## amorphous Si28Ge19Se40S13
r2SCAN+rVV10 results
remark: a learned potential made the glass
density: 3.49 g/cm3

## ordered LiNbSe0.5S1.5 [No. 156], T = 600 K
r2SCAN results
cubic anharmonic force as a percentage of the harmonic force at classical thermal displacements: 20
four-phonon percentage of the total scattering rate of heat-carrying phonons: 12
off-diagonal contribution to lattice thermal conductivity in percent: 5

## AgYTe2 [No. 113], substitutional nitrogen impurity at the tellurium site (N_{Te})
r2SCAN+rVV10 with HSE06 band edges results
(0/−) thermodynamic transition level above the valence band edge: 0.02 eV
(0/−) thermodynamic transition level below the conduction band edge: 1.43 eV

## ordered Sr2Al0.5Ga2.5 [No. 38]
PET-OMAD-S (machine-learned potential) results
Hill shear modulus: 21.62 GPa
Young's modulus (Voigt–Reuss–Hill average): 53.53 GPa
maximum phonon frequency at Γ (simulation cell): 276.9 cm-1
Poisson's ratio (Hill): 0.238
longitudinal sound velocity vl (polycrystalline): 3.775 km s⁻¹
transverse elastic wave velocity in the polycrystal: 2.213 km s⁻¹

## MnBa2TeO6 [No. 225], (1 1 0) facet, terminated by 2 O, with Ba2MnTeO2 beneath
r2SCAN+U results
displacement of surface oxygen atoms away from the middle of the slab: -0.16 angstrom

## LiRhF6 [R-3]
r2SCAN results
conduction-band effective mass: 23.00 m0

## Y2Ni2Al [Immm]
r2SCAN results
elastic stiffness C11: 158 GPa
elastic stiffness C12: 66.6 GPa
elastic stiffness C13: 83.6 GPa
elastic stiffness C22: 161 GPa
elastic stiffness C23: 57.3 GPa
elastic stiffness C33: 135 GPa

## CdHgBeTe3 [No. 44]
r2SCAN results
mh* (harmonic average over directions): 0.198 m0

## Nb4SnBa6O18 [No. 166]
r2SCAN results
vibrational free energy F_vib at T = 50 K: 57 meV/atom
vibrational free energy F_vib at T = 100 K: 55 meV/atom
vibrational free energy F_vib at T = 200 K: 43 meV/atom
vibrational free energy F_vib at T = 298 K: 23 meV/atom
vibrational free energy F_vib at T = 600 K: -77 meV/atom
vibrational free energy F_vib at T = 1000 K: -266 meV/atom

## MgCu5O8 [No. 119]
r2SCAN+U results
thermal-conductivity-weighted median phonon mean free path Λ50 at 300 K (Boltzmann transport, r2SCAN with Hubbard U): 95.9 nm
four-phonon scattering fraction for heat-carrying modes at 300 K from the Boltzmann transport equation with r2SCAN+U: 7.5 %

## rock-salt lanthanum monophosphide [No. 225]
PBE0 results
computed Eg: 0.7 eV

## Bi12RuO20 [I23]
r2SCAN results
E_form: -1.2 eV atom⁻¹

## AlW2C [No. 194], (10-10)-plane biaxial strain: -0.75%
PBEsol results
density of states within about 0.2 eV of the Fermi energy: 0.595 states/eV per atom
strain-induced change in total energy: 1.816 meV/atom
average in-plane stress (σxx + σyy)/2 (tensile > 0): -3.224 GPa

## full-Heusler GaZrNi2
r2SCAN results
density: 8.30 g/cm3

## SnNiCa [No. 14]
r2SCAN results
computed band gap in the presence of spin-orbit coupling: 0.00 eV

## InSbS [P21/m]
PET-OMat-S (machine-learned potential) results
frequency of the lowest Γ-point optical mode (negative values denote imaginary frequencies): 38.75 cm-1